First-principles data

Calculations on In7CuBa2 in P-4m2, tetragonal with r²SCAN yield a 5d-projected local density of states at the Fermi level per eV per barium atom of 0.32, a 3d-projected local density of states at the Fermi level per eV per copper atom of 0.10, a 5s-projected local density of states at the Fermi level per eV per indium atom of 0.039 and a 5p-projected local density of states at the Fermi level per eV per indium atom of 0.27.
With r²SCAN, we obtain for Al2InSc8 in Immm, orthorhombic a ΔEf of -0.27 eV/atom.